Computed values

Compound  Symmetry  Theory  Remark  Result
Co7Mn  #35  MACE-MPA-0 (machine-learned potential)  -  volume of the unit cell 175.7 Å³; number of formula units Z 2
MoP  P63/mmc  PBEsol  -  volume of the unit cell (8 atoms) 113.3 Å³; volume per atom 14.16 Å³
YMoN3  Pna21  r2SCAN+rVV10  -  volume of the unit cell (Z = 4) 241.2 Å³; volume per atom 12.06 Å³
Nb2O5  #10  MACE-MPA-0 (machine-learned potential)  doubtful  cell volume V 101.3 Å³; number of formula units Z 1; volume per atom 14.47 Å³
Hg5S2Se2Te  #119  PET-OMat-S (machine-learned potential)  -  volume of the conventional unit cell 607.6 Å³; number of formula units Z 2
TiMgO3  #12  WC  -  cell volume 210.7 Å³; number of atoms in the cell 20
TiP2S6  #43  r2SCAN+rVV10  -  cell volume V 1788 Å³; number of formula units Z 8; volume per atom 24.83 Å³
PX-phase TiPbO3  -  PBEsol  -  unit cell volume 579.0 Å³; number of formula units Z 8
rock-salt InP  #225  r2SCAN+SOC  -  cell volume V (8 atoms) 165.6 Å³
Al4Tm3  #71  r2SCAN  -  unit cell volume (14 atoms) 304.6 Å³
ThInCsCl6  #163  r2SCAN+rVV10  -  unit cell volume (18 atoms) 689.4 Å³
RuLaBr  #164  r2SCAN+rVV10  -  unit cell volume 170.9 Å³; number of formula units Z 2; volume per atom 28.49 Å³
Mn2YO5  #55  r2SCAN+U  -  volume of the unit cell 350.7 Å³; number of formula units Z 4
AlTbSi2  #164  r2SCAN  -  unit cell volume 157.2 Å³; number of formula units Z 2; volume per atom 19.65 Å³
BiTeCl  #186  SevenNet-l3i5+D3(BJ) (machine-learned potential)  -  unit cell volume 193.6 Å³; number of atoms in the cell 6
NbSbO5  #5  HSE06  -  unit cell volume (28 atoms) 329.0 Å³; volume per atom 11.75 Å³
LaCaSe2  #123  revTPSS  -  volume of the conventional unit cell (Z = 1) 108.8 Å³
Sc3Al2N5  R-3m  PBE  -  cell volume V (hexagonal axes, 30 atoms) 309.2 Å³
SnSb2Se2Te2  #160  rev-vdW-DF2  -  unit cell volume (hexagonal axes, 21 atoms) 625.5 Å³
VScO4  #13  PET-MAD-S 1.6+D3(BJ) (machine-learned potential)  -  unit-cell volume 121.4 Å³; number of formula units Z 2
ikunolite (Bi4S3)  #166  r2SCAN+D4  -  volume of the unit cell (hexagonal axes) 606.3 Å³; number of atoms in the cell 21
Na2SrSnS4  I-42m  r2SCAN  -  cell volume V (Z = 2) 407.4 Å³
Fe2Nb  #227  LDA  doubtful  cell volume 291.2 Å³; number of formula units Z 8
FeTa2O6  C2/m  MACE-MPA-0 (machine-learned potential)  -  cell volume (18 atoms) 231.8 Å³; volume per atom 12.88 Å³